Calculated properties

Q: What does DFT (r2SCAN) give for Ca4AgAu3 (I4/mmm, No. 139)?
A: The optical absorption per unit volume of a small spherical particle in water between 400 and 700 nm is 42 μm²/μm³ and the optical absorption per unit volume of a small spherical particle in water between 700 and 1350 nm is 7.3 μm²/μm³.

Q: What does r2SCAN+U give for indium vanadate (InVO4) (Cmcm, No. 63)?
A: The ΔH_f is -2.21 eV/atom.

Q: What does DFT (r2SCAN) give for MgCdZn2S4 (I-42m, No. 121) (+0.75% strain applied along the [110] axis) (remark: without LO-TO splitting)?
A: The ω_max(Γ) is 370 cm⁻¹.

Task: estimate the r2SCAN0 result for Sr2ZrO4 (Pbca, No. 61).
Answer: ΔH_f -3.43 eV/atom

Task: estimate the DFT (r2SCAN) result for Ba2Zn4SnGe3 (P-4m2).
Answer: plasma frequency 4.68 eV, rms electron group velocity at E_F 10.2 ×10⁵ m/s, λ × ρ_0 24.8 ×10⁻¹⁶ Ω m², minimum plasma frequency 1.27 eV, ω_p,max 5.66 eV and resistivity–mean free path product along the best axis 17.3 ×10⁻¹⁶ Ω m²

Task: estimate the DD-r2SCANH result for Tm5Y11O24 (P1, No. 1) (remark: 4f levels left out).
Answer: calculated bandgap energy 6.85 eV

Task: estimate the DFT (r2SCAN) result for TmCuSn (P63/mmc, No. 194).
Answer: CIE L* 77, a* coordinate in CIELAB color space 6, CIELAB b* (+ yellow, − blue) 18 and C* value in CIELAB color space 19

Task: estimate the r2SCAN+rVV10 result for AgSnCl6 (C2/m, No. 12).
Answer: cell volume per atom 25.3 A^3/atom

In experiments on HgI2 (P42/nmc), the refractive index is 2.5 (at 589 nm) and the size of the birefringence is 0.293 (tetragonal, at 589 nm).
Task: estimate the r2SCAN shifted to the HSE06 gap+SOC result for coccinite (mercuric iodide).
Answer: n_∞ 2.36, electronic dielectric constant 5.57, refractive index at a wavelength of 589 nm 2.68, optical birefringence (λ → ∞) 0.045, birefringence at a wavelength of 589 nm 0.078 and threshold energy for direct absorption of 1 per micrometer 1.87 eV

Q: What does DFT (r2SCAN) give for Cr2ZrS4 (C2/m, No. 12) (at T = 600 K) (remark: metallic, and in good metals electrons carry most of the heat; the lattice part leaves out scattering by electrons, so may be too high)?
A: The grain-interior phonon thermal conductivity parallel to a at 100 nm grain size is 1.6 W/(m·K), the intragrain lattice thermal conductivity along b for a grain size of 100 nm is 2.2 W/(m·K) and the lattice thermal conductivity κ_L of an individual 100 nm crystallite along the c axis is 1.4 W/(m·K).

Task: estimate the vdW-DF2 result for InB2N3 (P63/m, No. 176) (under 1 GPa).
Answer: effective mass of electrons 0.36 mₑ

Task: estimate the DFT (r2SCAN) result for NaMgPb (P4/nmm, No. 129).
Answer: ΔH_f -0.23 eV/atom